First-principles data

- Mo2O5 in I-4: r²SCAN+U electrons per atom (filled shells, Mo 4d) 3.5, band centre from the Fermi level (filled shells, Mo 4d) -5.35 eV, electrons per atom (filled shells, O 2p) 4.8, band centre from the Fermi level (filled shells, O 2p) -4.73 eV
- Ag5Au4In in C2/m: DFT-r2SCAN electrons per atom (filled shells, In 5p) 2.5, band centre from the Fermi level (filled shells, In 5p) -3.89 eV
- YAgMgF6 in P42nm: DFT-r2SCAN electrons per atom (filled shells, Ag 4d) 9.9, band centre from the valence band top (filled shells, Ag 4d) -0.79 eV, electrons per atom (filled shells, Y 4d) 1.0, band centre from the valence band top (filled shells, Y 4d) -4.64 eV, electrons per atom (filled shells, F 2p) 5.7, band centre from the valence band top (filled shells, F 2p) -4.04 eV
- EuHfRh2 in P4/mmm: DFT-r2SCAN electrons per atom (filled shells, Rh 4d) 8.3, band centre from the Fermi level (filled shells, Rh 4d) -2.70 eV
- C22H38O6 in P1: r²SCAN+rVV10 electrons per atom (filled shells, C 2p) 2.9, band centre from the valence band top (filled shells, C 2p) -4.65 eV, electrons per atom (filled shells, H 1s) 0.7, band centre from the valence band top (filled shells, H 1s) -4.90 eV, electrons per atom (filled shells, O 2p) 4.5, band centre from the valence band top (filled shells, O 2p) -3.61 eV
- FeRuAlSi in F-43m: DFT-r2SCAN electrons per atom (filled shells, Fe 3d) 7.2, band centre from the Fermi level (filled shells, Fe 3d) -1.32 eV, electrons per atom (filled shells, Ru 4d) 7.7, band centre from the Fermi level (filled shells, Ru 4d) -2.90 eV, electrons per atom (filled shells, Al 3p) 2.1, band centre from the Fermi level (filled shells, Al 3p) -4.56 eV
- BaMgP2O7 in P21/c: DFT-r2SCAN electrons per atom (filled shells, Ba 5p) 6.0, band centre from the valence band top (filled shells, Ba 5p) -9.89 eV, electrons per atom (filled shells, P 3p) 1.1, band centre from the valence band top (filled shells, P 3p) -4.92 eV, electrons per atom (filled shells, O 2p) 5.1, band centre from the valence band top (filled shells, O 2p) -2.50 eV
- Sr2In3Sn2 in C2/m: DFT-r2SCAN electrons per atom (filled shells, In 5s) 1.4, band centre from the Fermi level (filled shells, In 5s) -4.81 eV, electrons per atom (filled shells, In 5p) 2.0, band centre from the Fermi level (filled shells, In 5p) -2.60 eV, electrons per atom (filled shells, Sn 5s) 1.5, band centre from the Fermi level (filled shells, Sn 5s) -7.18 eV
- KTcF8 in P4/nmm: DFT-r2SCAN electrons per atom (filled shells, K 3p) 6.0, band centre from the valence band top (filled shells, K 3p) -9.30 eV, electrons per atom (filled shells, Tc 4d) 3.8, band centre from the valence band top (filled shells, Tc 4d) -5.43 eV, electrons per atom (filled shells, F 2p) 5.4, band centre from the valence band top (filled shells, F 2p) -2.14 eV
- Rh2AuSn2 in P4/mbm: DFT-r2SCAN electrons per atom (filled shells, Sn 5p) 2.6, band centre from the Fermi level (filled shells, Sn 5p) -4.10 eV
- Y3MgPd4 in P4/mmm: DFT-r2SCAN electrons per atom (filled shells, Y 4d) 2.0, band centre from the Fermi level (filled shells, Y 4d) -2.55 eV, electrons per atom (filled shells, Pd 4d) 9.4, band centre from the Fermi level (filled shells, Pd 4d) -3.36 eV
- IrPCl2 in P3m1: r²SCAN+rVV10 electrons per atom (filled shells, Ir 5d) 7.9, band centre from the valence band top (filled shells, Ir 5d) -1.89 eV, electrons per atom (filled shells, P 3p) 3.0, electrons per atom (filled shells, Cl 3p) 5.3, band centre from the valence band top (filled shells, Cl 3p) -2.87 eV
- Ti2Pd3Pt3 in P63/mmc: DFT-r2SCAN electrons per atom (filled shells, Ti 3d) 2.7, band centre from the Fermi level (filled shells, Ti 3d) -2.91 eV, electrons per atom (filled shells, Pd 4d) 9.3, band centre from the Fermi level (filled shells, Pd 4d) -3.38 eV, electrons per atom (filled shells, Pt 5d) 8.9, band centre from the Fermi level (filled shells, Pt 5d) -3.81 eV
- Fe5Sn7 in I4mm: DFT-r2SCAN electrons per atom (filled shells, Fe 3d) 6.8, band centre from the Fermi level (filled shells, Fe 3d) -2.77 eV, electrons per atom (filled shells, Sn 5s) 1.5, band centre from the Fermi level (filled shells, Sn 5s) -7.54 eV, electrons per atom (filled shells, Sn 5p) 2.7, band centre from the Fermi level (filled shells, Sn 5p) -3.68 eV
- GdTc4Ge2 in Cmmm: DFT-r2SCAN electrons per atom (filled shells, Ge 4s) 1.3, band centre from the Fermi level (filled shells, Ge 4s) -9.18 eV, electrons per atom (filled shells, Ge 4p) 3.0, band centre from the Fermi level (filled shells, Ge 4p) -3.23 eV
- K3Y2BiS6 in C2/m: r²SCAN+rVV10 electrons per atom (filled shells, S 3p) 4.9, band centre from the valence band top (filled shells, S 3p) -1.55 eV